First-principles data

With DFT (r2SCAN), we obtain for Chevrel-phase Mo₃Te₄ a unit cell volume (hexagonal axes, 42 atoms) of 1110 Å³ and a volume per atom of 26.42 Å³.
With DFT (r2SCAN), we obtain for MoFe₅ in F-43m, #216 a unit cell volume (24 atoms) of 299.8 Å³.
Calculations on CeAgAs₂ in P4/nmm, #129 with DFT (r2SCAN) yield a volume of the unit cell (8 atoms) of 171.2 Å³.
With r2SCAN+rVV10, we obtain for HgMoTe₂ in P-6m2, #187 a cell volume V (4 atoms) of 107.4 Å³.
Calculations on GaIn₃O₆ in R3, #146 with MACE-MPA-0 (machine-learned potential) yield a unit cell volume (hexagonal axes) of 370.1 Å³ and a number of formula units Z of 3.
Calculations on BiGaO₃ in Pmc2₁, #26 with DFT (r2SCAN) yield a conventional cell volume (Z = 2) of 128.6 Å³ and a volume per atom of 12.86 Å³.
With rVV10, we obtain for Cd4AtI7 in Cm a volume of the unit cell (24 atoms) of 886.2 Å³.
Calculations on Fe9Co2Pd in P4/mmm with DFT-PBEsol yield a unit cell volume (Z = 1) of 137.4 Å³.
With DFT (r2SCAN), we obtain for Y₂RhSn₂ in C2/m, #12 a cell volume V (Z = 4) of 481.2 Å³ and a volume per atom of 24.06 Å³.
With DFT (r2SCAN), we obtain for Ti3NiSi8 in P4/mmm a volume of the conventional unit cell of 184.7 Å³ and a number of atoms in the cell of 12.
With PET-MAD-S 1.6 (machine-learned potential), we obtain for AgBSe₂ in C2/m, #12 a cell volume (16 atoms) of 332.3 Å³.
With DFT (r2SCAN), we obtain for WSiC₂ in P6₃mc, #186 a cell volume V (8 atoms) of 93.27 Å³ and a volume per atom of 11.66 Å³.
With DFT-PBEsol, we obtain for La₂PtPd in R-3m, #166 a cell volume V (hexagonal axes) of 313.2 Å³ and a number of formula units Z of 3.
With MACE-MPA-0 (machine-learned potential), we obtain for CaTiS₃ in I4/mcm, #140 a unit cell volume of 410.0 Å³ and a number of atoms in the cell of 20.
Calculations on ErCl₃ in C2/m, #12 with HSEsol yield a unit cell volume of 513.6 Å³ and a number of atoms in the cell of 16.
Calculations on Sn₂CdSeTe₂ in P3m1, #156 with DFT-PBEsol yield a unit cell volume of 168.7 Å³ and a number of formula units Z of 1.